Simulation summary

r2SCAN predicts that GeMgN₄Sr₃ (No. 52) has an electron effective mass along the b axis of 0.29 m0, an electron effective mass along c of 0.30 m0 and an electron effective mass along a of 0.36 m0.
r2SCAN+U predicts that As₂Co₂EuO₈ (No. 148) has a size of the Co NMR quadrupolar coupling C_Q of 106 MHz, a Co NQR frequency ν_NQR (highest line) of 22.6 MHz, a zz component of the As electric-field-gradient tensor in its principal axis system of -7.55 ×10²¹ V/m², an EFG asymmetry parameter η at the As site of 0.00, a size of the As NMR quadrupolar coupling C_Q of 56.7 MHz and an As NQR frequency ν_NQR (highest line) of 28.4 MHz.
r2SCAN predicts that Ge₂IrLaRh (No. 119) has an average interband ε₂ between 800 and 2500 nm of 23.
r2SCAN gives GaPd₄Pt₃ (No. 12) a formation energy from the elements of -0.23 eV atom⁻¹.
SevenNet-0 (machine-learned potential) gives CrRh4 (I4/m) (-1% uniaxial strain along [100]) a frequency of the lowest Γ-point optical mode (negative values denote imaginary frequencies) of 107.9 cm-1.
r2SCAN+rVV10 with HSE06 band edges gives a native Sb interstitial (Sbᵢ) in SbSe₃Y (No. 11) (remark: further charges may be stable) an unpaired electron number in the q = +3 state of 0.00, an unpaired electron number in the q = 0 state of 1 and an unpaired electron number in the q = -1 state of 0.00.
r2SCAN+rVV10 predicts that As₂CdGeRb (No. 2) has a C45 of 4.5 GPa, a C46 of 3.6 GPa and a C56 of 1.2 GPa.
HSE06 predicts that Sn4Ge2Si3C3 (Cm) has a calculated VBM–CBM gap of 0.00 eV.
r2SCAN gives GaO₅SbSr (No. 15) a ΔE_hull of 0.0 meV/atom, a cohesive energy E_c of 4.94 eV atom⁻¹, a ρ of 5.56 g/cc and a DFT+SOC formation energy of -2.261 eV atom⁻¹.
r2SCAN gives BeCdP₄Sn₂ (No. 82) a formation energy from the elements of -0.21 eV atom⁻¹.
r2SCAN with the coupling to phonons gives Au₁₂La₂Pd₅ (No. 166) a γ (r2SCAN) of 20.18 mJ/(mol K²).
r2SCAN+rVV10 gives HfOSe (No. 198) a bulk modulus K of 145 GPa.
optPBE-vdW predicts that BiInTeZn (No. 160) has a formation energy from the elements of -0.16 eV atom⁻¹.
r2SCAN+rVV10 predicts that KC3O4N3 (C2/c) has a total magnetic moment per atom of 0.00 μB/atom.
r2SCAN+rVV10 gives FeRbSe₃Zr (No. 11) a conduction-band effective mass of 0.94 m0.
r2SCAN gives the Ca–Be complex (CaAl–BeAl) in wurtzite aluminium nitride (No. 186) an E_b ((Be_Al–Ca_Al)⁰ from Be_Al⁰ + Ca_Al⁰, isolated defects minus complex) of 0.53 eV, an E_b ((Be_Al–Ca_Al)⁻¹ from Be_Al⁻¹ + Ca_Al⁰, isolated defects minus complex) of 0.60 eV and an E_b ((Be_Al–Ca_Al)⁻² from Be_Al⁻¹ + Ca_Al⁻¹, isolated defects minus complex) of -0.42 eV.
r2SCAN predicts that AtLiMg₂O₆ (No. 146) has a calculated minimum direct energy gap of 1.95 eV, a calculated energy gap including spin-orbit interaction of 1.87 eV and a calculated min. direct gap (incl. SOC) of 1.98 eV.
r2SCAN predicts that CaLaAgS3 (Cmcm) has a hole effective mass along the c axis of 1.2 m0, a hole effective mass along a of 1.5 m0 and a m_h* (∥ b) of 2.9 m0.
r2SCAN+rVV10 gives Pr4AsSe3 (I4/mmm) a shear modulus G of 40 GPa and a Young's modulus E of 102 GPa.
r2SCAN+U gives O₈P₂SnW (No. 12) a d ln M/d ln V of 0.03 and an incompressibility K of 57.4 GPa.
r2SCAN gives H₃NO₆Sr₂ (No. 189) a Fröhlich α (electrons) of 7.28 and a mean polar LO phonon energy of 45 meV.
r2SCAN+U+rVV10 predicts that CeI₈Mn₂ (No. 12) has a mean combined spin moment of each Mn atom and the polarization it induces of 5 Bohr magnetons.
r2SCAN gives AgCuP₂Sr₂ (No. 187) a C11 of 149 GPa, a C12 of 48.5 GPa, a C13 of 31.2 GPa, a C33 of 94.9 GPa and a C44 of 38.3 GPa.
r2SCAN gives CaO₆SnTl₂ (No. 146) an effective hole mass parallel to the ab plane of 6.2 m0 and a hole effective mass along the c axis of 5.3 m0.